DFT results

At the r2SCAN level, MgTa2S4 [Imm2] (T = 600 K) shows a median free path (heat carriers) of 30 nm, a median speed (heat carriers) of 3.1 km/s and a median lifetime (heat carriers) of 9.9 ps.
At the r2SCAN+rVV10 level, Nb3SeI3Br4 [P3m1] (at 300 K) shows a median free path (heat carriers) of 47 nm, a median speed (heat carriers) of 1.9 km/s and a median lifetime (heat carriers) of 22 ps.
At the r2SCAN level, SnTaO3 [C2] (T = 300 K) shows a median free path (heat carriers) of 18 nm, a median speed (heat carriers) of 2.1 km/s and a median lifetime (heat carriers) of 8.8 ps.
According to r2SCAN, NiGe3P4 [I-42m] (T = 300 K) has a median free path (heat carriers) of 290 nm, a median speed (heat carriers) of 3.3 km/s and a median lifetime (heat carriers) of 85 ps.
According to r2SCAN, Y(CN2)F [Cmcm] (T = 300 K) has a median free path (heat carriers) of 18 nm, a median speed (heat carriers) of 3.4 km/s and a median lifetime (heat carriers) of 4.9 ps.
At the r2SCAN+U level, ZnMnP2O7 [P21/c] (T = 600 K) shows a median free path (heat carriers) of 10 nm, a median speed (heat carriers) of 3.3 km/s and a median lifetime (heat carriers) of 2.8 ps.
According to r2SCAN+U, Ba4Mn2O7 [Cmce] (T = 600 K) has a median free path (heat carriers) of 25 nm, a median speed (heat carriers) of 2.6 km/s and a median lifetime (heat carriers) of 7.6 ps.
At the r2SCAN level, Ba2NbWN5 [Cmc21] (T = 300 K) shows a median free path (heat carriers) of 20 nm, a median speed (heat carriers) of 2.1 km/s and a median lifetime (heat carriers) of 8.5 ps.
At the r2SCAN level, KBS2O8 [P4/ncc] (T = 600 K) shows a median free path (heat carriers) of 3.1 nm, a median speed (heat carriers) of 2.6 km/s and a median lifetime (heat carriers) of 1.2 ps.
At the r2SCAN+rVV10 level, AgIn5Se8 [P-42m] (T = 300 K) shows a median free path (heat carriers) of 22 nm, a median speed (heat carriers) of 1.4 km/s and a median lifetime (heat carriers) of 15 ps.
At the r2SCAN level, HfOS [P213] (T = 300 K) shows a median free path (heat carriers) of 56 nm, a median speed (heat carriers) of 2.4 km/s and a median lifetime (heat carriers) of 19 ps.
According to r2SCAN, Tl6TeO12 [R-3] (at 300 K) has a median free path (heat carriers) of 50 nm, a median speed (heat carriers) of 2.0 km/s and a median lifetime (heat carriers) of 16 ps.
According to r2SCAN+rVV10, IrSbSe4 [C2/m] (T = 300 K) has a median free path (heat carriers) of 68 nm, a median speed (heat carriers) of 2.4 km/s and a median lifetime (heat carriers) of 25 ps.
At the r2SCAN+rVV10 level, CuMoTeO6 [P21212] (T = 300 K) shows a median free path (heat carriers) of 11 nm, a median speed (heat carriers) of 2.2 km/s and a median lifetime (heat carriers) of 5.2 ps.
At the r2SCAN level, SrSn(PO4)2 [C2/c] (T = 600 K) shows a median free path (heat carriers) of 10 nm, a median speed (heat carriers) of 2.9 km/s and a median lifetime (heat carriers) of 3.2 ps.
According to r2SCAN+U+rVV10, FeIrBr6 [P-31c] (at 300 K) has a median free path (heat carriers) of 29 nm, a median speed (heat carriers) of 1.6 km/s and a median lifetime (heat carriers) of 15 ps.
At the r2SCAN level, Ca2TaN3 [Cmc21] (T = 300 K) shows a median free path (heat carriers) of 92 nm, a median speed (heat carriers) of 3.3 km/s and a median lifetime (heat carriers) of 26 ps.
According to r2SCAN, Mg5CdO6 [C2/m] (at 600 K) has a median free path (heat carriers) of 17 nm, a median speed (heat carriers) of 4.4 km/s and a median lifetime (heat carriers) of 3.4 ps.
According to r2SCAN, Sr2P2TeO9 [P-1] (T = 600 K) has a median free path (heat carriers) of 5.7 nm, a median speed (heat carriers) of 2.7 km/s and a median lifetime (heat carriers) of 1.7 ps.
At the r2SCAN+rVV10 level, NaSnP [P63mc] (T = 600 K) shows a median free path (heat carriers) of 11 nm, a median speed (heat carriers) of 2.0 km/s and a median lifetime (heat carriers) of 5.3 ps.
According to r2SCAN, La4Ge3S12 [R3c] (T = 300 K) has a median free path (heat carriers) of 5.4 nm, a median speed (heat carriers) of 1.7 km/s and a median lifetime (heat carriers) of 3.2 ps.
According to r2SCAN+U, AgCoIrF6 [P-31c] (T = 300 K) has a median free path (heat carriers) of 8.7 nm, a median speed (heat carriers) of 1.6 km/s and a median lifetime (heat carriers) of 5.1 ps.
At the r2SCAN+rVV10 level, ordered Cd0.2Zn0.8Te0.8Se0.2 [Imm2] (T = 300 K) shows a median free path (heat carriers) of 190 nm, a median speed (heat carriers) of 2.0 km/s and a median lifetime (heat carriers) of 93 ps.
According to r2SCAN+U, FeNbO4 [C2/m] (T = 300 K) has a median free path (heat carriers) of 49 nm, a median speed (heat carriers) of 3.3 km/s and a median lifetime (heat carriers) of 11 ps.